PBEsol run on BGaN2 (space group R3m, no. 160) finished: cell volume V (hexagonal axes) = 205.3 Å³, number of atoms in the cell = 24
HSE06 run on AuTa2 (space group Fmmm, no. 69) finished: cell volume V = 210.7 Å³, number of formula units Z = 4
PET-OMAD-S (machine-learned potential) run on CuMgSe4Zn2 (space group I-42m, no. 121) finished: cell volume V (16 atoms) = 361.2 Å³, volume per atom = 22.58 Å³
r²SCAN run on zirconium silicon sulfide (space group I4/mmm, no. 139) finished: cell volume V = 205.4 Å³, number of formula units Z = 4, volume per atom = 17.12 Å³
r2SCAN+rVV10 run on AlF6InRb2 (space group Fm-3m, no. 225) finished: cell volume V = 672.4 Å³, number of atoms in the cell = 40
MS-B86bl run on Pd3Te2 (space group R32, no. 155) finished: cell volume V (hexagonal axes) = 315.8 Å³, number of formula units Z = 3
PET-OMAD-S (machine-learned potential) run on trigonal trimagnesium diantimonide finished: cell volume V = 128.5 Å³, number of formula units Z = 1
PBE run on Ca3GeAs (space group Pm-3m) finished: cell volume V = 166.7 Å³, number of formula units Z = 1, volume per atom = 33.34 Å³
PBE run on Ag3CuIn8 (space group C222) finished: cell volume V = 542.3 Å³, number of atoms in the cell = 24
r²SCAN run on Ba7CaFe16N32Sr16 (space group P1, no. 1) finished: cell volume V = 1344 Å³, number of formula units Z = 1
PBE run on Ge3Sn5 (space group Cm, no. 8) finished: cell volume V (16 atoms) = 536.5 Å³
r²SCAN run on ZrTa2PbC2 (space group P-3m1) finished: cell volume V (12 atoms) = 193.8 Å³
r²SCAN run on SSb2Sc3 (space group P-3m1, no. 164) finished: cell volume V = 136.1 Å³, number of formula units Z = 1
r²SCAN run on B2CoNi (space group Amm2, no. 38) finished: cell volume V (8 atoms) = 62.01 Å³
r²SCAN run on AsIn2N (space group R3m, no. 160) finished: cell volume V (hexagonal axes) = 258.1 Å³, number of formula units Z = 3, volume per atom = 21.51 Å³
PBEsol run on HfCu3SeS3 (space group R3m) finished: cell volume V (hexagonal axes) = 497.0 Å³, number of atoms in the cell = 24